VFe3Ni4 (I4/mmm, #139)
functional: r2SCAN + spin-orbit coupling
net spin magnetization: 1.16 T

La3Al4Sn2 (C2/m, #12)
functional: r²SCAN
bulk modulus K: 66 GPa

C5H6N4OS (C2/c, #15)
functional: r2SCAN+rVV10
nearest-neighbour H–O distance: 0.98 Å
nearest-neighbour H–N distance: 1.04 Å
nearest-neighbour C–H distance: 1.08 Å
nearest-neighbour C–N distance: 1.31 Å
nearest-neighbour C–S distance: 1.68 Å

Ti2Bi (I4/mmm), (101) surface, ending in half a plane of Bi over Ti
functional: r²SCAN
mean surface excess energy per unit area: 1.38 J m-2
average of the principal surface stresses (mean of both faces, tension positive): 0.8 N/m

C20H20CdN2O8 (P-1, #2)
functional: r2SCAN + spin-orbit coupling
E_g (r2SCAN+SOC): 1.80 eV

CN (P63mc, #186)
functional: RPA@r2SCAN
E_form: 2.23 eV per atom

YScPdCu (F-43m)
functional: GGA-PBEsol
volume per atom: 18.8 Å³ per atom

CaZn2(O2)(PO4)2 (Pbcn, #60)
functional: r²SCAN
Zn 3d electron count per atom (filled states): 9.9
DOS-weighted average of E − E_VBM over occupied Zn 3d states: -3.90 eV
P 3p electron count per atom (filled states): 1.0
DOS-weighted average of E − E_VBM over occupied P 3p states: -4.86 eV
O 2p electron count per atom (filled states): 4.9
DOS-weighted average of E − E_VBM over occupied O 2p states: -3.09 eV